Q: What does AMSET without the carriers' screening of phonons (r2SCAN's bands fitted to HSE06's, with spin-orbit coupling) give for hexagonal La2O2S (P-3m1)?
A: The relative contribution of polar optical phonons to hole scattering in the pure crystal at 900 K is 93 %, the best-to-worst-axis S²σ ratio at 900 K from AMSET, at the hole concentration that maximises the best-axis S²σ is 3.7, the (S²σ)_max for hole doping along the highest-PF axis (AMSET, T = 900 K) is 4.5 μW/(cm K²), the σ (p = 10¹⁹ cm⁻³, 900 K, AMSET) is 2 S/cm and the AMSET-calculated mobility at 900 K for a hole concentration of 10¹⁹ cm⁻³ is 1 cm²/Vs.

Q: What does AMSET without the carriers' screening of phonons (r2SCAN's bands fitted to HSE06's, without spin-orbit coupling) give for BeSnSb2 (I-42d) (temperature: 900, bands: hse06, carriers: holes, doping: 19)?
A: The relative contribution of polar optical phonons to hole scattering in the pure crystal at 900 K is 67 %, the intrinsic hole–polar-phonon scattering rate at 900 K is 20.2 per ps and the Seebeck coefficient calculated with AMSET at 900 K and a hole concentration of 10¹⁹ cm⁻³ is 344 μV K⁻¹.